DFT (r2SCAN) gives MnNbGe (#62) a states at the Fermi level per eV per atom of its element (Nb 4d) of 0.69, a states at the Fermi level per eV per atom of its element (Mn 3d) of 0.67, a states at the Fermi level per eV per atom of its element (Ge 4s) of 0.008 and a states at the Fermi level per eV per atom of its element (Ge 4p) of 0.10.
r²SCAN+DMFT at 600 K with a fixed double counting, paramagnetic predicts that Sn₈Ir₆Fe₄Ta₇Ti (#160) has a paramagnet's gap by DMFT of 0.0 eV, a largest instantaneous local moment along one axis by DMFT of 1.89 μB and a paramagnet's largest lasting local moment along one axis by DMFT of 1.14 μB.
hybrid DFT (HSE06) gives CoRu₇Ta₂ (#156) a net moment of 0.22 μB/atom.
DFT (r2SCAN) gives RhCr₃B₃ (#63) a plasma frequency of 1.69 eV, a rms Fermi velocity of 1.90 ×10⁵ m/s, a resistivity times mean free path of 35.5 ×10⁻¹⁶ Ω m², a lowest plasma frequency of 0.94 eV, a highest plasma frequency of 2.35 eV and a resistivity times mean free path along best axis of 20.6 ×10⁻¹⁶ Ω m².
DFT (r2SCAN) predicts that stannite-type GaZn₂CuSe₄ has a mean Bader charge (Cu) of 0.42 e, a mean Bader charge (Zn) of 0.82 e, a mean Bader charge (Ga) of 1.08 e and a mean Bader charge (Se) of -0.79 e.
DFT (r2SCAN) gives Au₂Cu₂Pt (#65) a states at the Fermi level per eV per atom of its element (Pt 5d) of 0.43, a states at the Fermi level per eV per atom of its element (Cu 3d) of 0.16 and a states at the Fermi level per eV per atom of its element (Au 5d) of 0.065.
DFT (r2SCAN) gives NiCoLa₄ (#11) an interband ε2 (0.5 eV) of 66, an interband ε2 (0.75 eV) of 52, an interband ε2 (1 eV) of 47, an interband ε2 (1.25 eV) of 32, an interband ε2 (1.5 eV) of 28 and an interband ε2 (2 eV) of 21.
DFT (r2SCAN) gives YBa₂F₇ (#15) a mean electron mass of 0.81 m_e.
DFT (r2SCAN) gives SnRh₂SrSb (#129) a unscreened plasma energy of free electrons of 3.89 eV, a least unscreened plasma energy over polarisations of 2.73 eV, a lowest plasmon of 13.92 eV, a plasmonic quality −ε1/ε2 at 633 nm of 0.46, a sunlight absorbed by an opaque piece of 41 % and a daylight through a 10 nm film of 38 %.
hybrid DFT (HSE06) gives the (100) neodymium nitride surface (#225) (NdN-terminated, with NdN beneath, from the bulk band edges) (remark: 4f levels left out) a surface ionization energy of 3.47 eV.
DFT (r2SCAN) gives Y6NiIr5 (Cmmm) a site moments (Ni) of 0.09 μB.
DFT (r2SCAN) predicts that Rh₅NiTa₂ (#55) (remark: the magnetic order is undecided) has a net moment of 0.04 μB/atom.